Computed values

r2SCAN+rVV10 run on monolayer MoTe2 on VN(100) finished: Wad (unrelaxed) = 0.528 J/m², height of the monolayer above the substrate surface = 3.225 Å, work function Φ of the contact = 3.786 eV, sheet-induced vacuum level shift = 0.259 eV
r2SCAN+rVV10 run on monolayer GeS on Ni(100) (remark: the sheet didn't stay whole) finished: Wad (unrelaxed) = 4.148 J/m², height of the monolayer above the substrate surface = 1.546 Å, work function Φ of the contact = 5.040 eV, sheet-induced vacuum level shift = -0.412 eV
r2SCAN+rVV10 run on Pb(111)/BiOCl monolayer finished: Wad (unrelaxed) = 0.294 J/m², height of the monolayer above the substrate surface = 3.344 Å, work function Φ of the contact = 3.804 eV, sheet-induced vacuum level shift = 0.525 eV
r2SCAN+rVV10 run on Pt(110)/α-In2Se3 monolayer (tetrahedral In down) (remark: the sheet didn't stay whole) finished: Wad (unrelaxed) = 1.90 J/m², height of the monolayer above the substrate surface = 2.12 Å, work function Φ of the contact = 5.31 eV
r2SCAN+rVV10 run on Al(110)/HfS2 monolayer finished: Wad (unrelaxed) = 0.737 J/m², height of the monolayer above the substrate surface = 2.39 Å, work function Φ of the contact = 4.12 eV, sheet-induced vacuum level shift = 0.919 eV
r2SCAN+rVV10 run on NbN(100)/α-In2Se3 monolayer (octahedral In down) (remark: the sheet didn't stay whole) finished: Wad (unrelaxed) = 1.856 J/m², height of the monolayer above the substrate surface = 2.666 Å, work function Φ of the contact = 3.207 eV, sheet-induced vacuum level shift = 0.864 eV
r2SCAN+rVV10 run on Ni(111)/ZrS3 monolayer (remark: the sheet didn't stay whole) finished: Wad (unrelaxed) = 2.37 J/m², height of the monolayer above the substrate surface = 1.86 Å, work function Φ of the contact = 5.03 eV, sheet-induced vacuum level shift = -0.138 eV
r2SCAN+rVV10 run on MoSi2(110)/WSe2 monolayer finished: Wad (unrelaxed) = 0.664 J/m², height of the monolayer above the substrate surface = 2.90 Å, work function Φ of the contact = 4.16 eV, sheet-induced vacuum level shift = -0.102 eV
r2SCAN+rVV10 run on VS2/MoSe2 monolayer finished: Wad (unrelaxed) = 0.320 J/m², height of the monolayer above the substrate surface = 3.33 Å, work function Φ of the contact = 5.66 eV, sheet-induced vacuum level shift = -0.363 eV
r2SCAN+rVV10 run on RuAl(110)/MoSSe monolayer (S side down) finished: Wad (unrelaxed) = 1.65 J/m², height of the monolayer above the substrate surface = 2.25 Å, work function Φ of the contact = 4.83 eV, sheet-induced vacuum level shift = -0.562 eV
r2SCAN+rVV10 run on graphite/ZrSe3 monolayer finished: Wad (unrelaxed) = 0.299 J/m², height of the monolayer above the substrate surface = 3.52 Å, work function Φ of the contact = 4.52 eV, sheet-induced vacuum level shift = 0.397 eV
r2SCAN+rVV10 run on Ni(100)/MoSSe monolayer (Se side down) finished: Wad (unrelaxed) = 1.436 J/m², height of the monolayer above the substrate surface = 2.174 Å, work function Φ of the contact = 5.050 eV, sheet-induced vacuum level shift = 0.192 eV
r2SCAN+rVV10 run on TaS2/α-In2Se3 monolayer (tetrahedral In down) finished: Wad (unrelaxed) = 0.260 J/m², height of the monolayer above the substrate surface = 3.342 Å, work function Φ of the contact = 6.132 eV, sheet-induced vacuum level shift = 0.537 eV
r2SCAN+rVV10 run on monolayer WSi2N4 on Sc(0001) finished: Wad (unrelaxed) = 0.588 J/m², height of the monolayer above the substrate surface = 2.33 Å, work function Φ of the contact = 3.61 eV, sheet-induced vacuum level shift = -0.747 eV
r2SCAN+rVV10 run on Bi(01-12)/GeSe monolayer finished: Wad (unrelaxed) = 0.442 J/m², height of the monolayer above the substrate surface = 3.23 Å, work function Φ of the contact = 4.16 eV, sheet-induced vacuum level shift = 0.229 eV
r2SCAN+rVV10 run on W(110)/SnO monolayer (remark: the sheet didn't stay whole) finished: Wad (unrelaxed) = 1.814 J/m², height of the monolayer above the substrate surface = 2.583 Å, work function Φ of the contact = 5.005 eV, sheet-induced vacuum level shift = -1.008 eV